{"compound": "LiBaGaN2", "space_group": "No. 14", "method": "r2SCAN+rVV10", "net moment per formula unit [μB]": 0.00}
{"compound": "EuPdGa2", "space_group": "Cmcm", "method": "r²SCAN", "net moment per formula unit [μB]": 7.14}
{"compound": "In9B", "space_group": "No. 59", "method": "r²SCAN", "net moment per formula unit [μB]": 0.00}
{"compound": "potassium germyl", "space_group": "No. 11", "method": "r2SCAN+rVV10", "net moment per formula unit [μB]": 0.00}
{"compound": "L21 Fe2ZrSi", "method": "r²SCAN", "net moment per formula unit [μB]": 0.00}
{"compound": "Ti4Rh3", "space_group": "No. 148", "method": "r²SCAN", "net moment per formula unit [μB]": 0.00}
{"compound": "Ho2Co3Ga5", "space_group": "Ibam", "method": "r²SCAN", "remark": "4f moments left out; the magnetic order is undecided", "net moment per formula unit [μB]": 0.00}
{"compound": "Cu16B16PoSe16S15", "space_group": "P1", "method": "r2SCANh", "net moment per formula unit [μB]": 0.00}
{"compound": "Fe3Pd2", "space_group": "I4/mmm", "method": "r²SCAN", "remark": "the magnetic order is undecided", "net moment per formula unit [μB]": 0.00}
{"compound": "GdRuCu", "space_group": "No. 74", "method": "r²SCAN", "net moment per formula unit [μB]": 7.12}
{"compound": "Hg3Br5Cl", "space_group": "No. 36", "method": "r2SCAN+rVV10", "net moment per formula unit [μB]": 0.00}
{"compound": "AgCrS2", "space_group": "P-3m1", "method": "GGA-PBEsol", "remark": "another spin order may be lower", "net moment per formula unit [μB]": 3.0}
{"compound": "NbFeCoSi", "space_group": "F-43m", "method": "BEEF-vdW", "remark": "another spin order may be lower", "net moment per formula unit [μB]": 1.99}
{"compound": "CdCr2Te4", "space_group": "No. 227", "method": "r²SCAN", "net moment per formula unit [μB]": 6.00}
{"compound": "TiPtCo2", "space_group": "P21/m", "method": "GGA-PBEsol", "remark": "another spin order may be lower", "net moment per formula unit [μB]": 1.80}
{"compound": "SrLaCoMnO6", "space_group": "No. 8", "method": "r2SCAN+U", "net moment per formula unit [μB]": 0.00}